DFT results

We ran r²SCAN+U on LiNiPO4 (lithium nickel phosphate) in Pc (element: Li) and found that its theoretical bandgap after full lithium extraction is 1.67 eV.